DFT results

Within HSE06, Li₈GeO₆ (space group Cm, #8) is found to have a magnetic moment of 0.00 μB/formula unit.
Ruddlesden–Popper Sr₃V₂O₇ was studied in r²SCAN, where its magnetic moment equals 2.00 μB/formula unit.
RbKO (space group Pnma) was studied in r2SCAN+rVV10, where its magnetic moment equals 0.00 μB/formula unit.
Within r2SCAN+U, Ba₇SrNi₈F₃₂ (space group P1, #1) is found to have a total spin moment per formula unit of 0.00 μB.
Within PBE, LaRuGe (space group P4/nmm, #129) is found to have a total spin moment of 0.00 μB per formula unit.
Within HISS, Sr₂MnO₃Cl (space group P4/nmm, #129) is found to have a net moment per formula unit of 4.00 μB.
Within PBEsol, EuH2 (space group Fm-3m) (remark: another spin order may be lower) is found to have a total spin moment per formula unit of 6.94 μB.
Within r2SCANh, cubic double perovskite barium yttrium niobate is found to have a magnetic moment of 0.00 μB/formula unit.
Within r²SCAN, YFe2Si3 (space group Cmcm) is found to have a magnetic moment of 0.00 μB/formula unit.
Within r2SCAN+rVV10, Ba₂Ni₂Cu (space group R3̄m, #166) is found to have a magnetic moment of 0.00 μB per formula unit.
Within r2SCAN+rVV10, Mg₂CdZn₂S₅ (space group I4̄m2, #119) is found to have a magnetic moment per formula unit of 0.00 μB.
Within r²SCAN, Mg₂RhSi (space group P6₃/mmc, #194) is found to have a total spin moment of 0.00 μB/formula unit.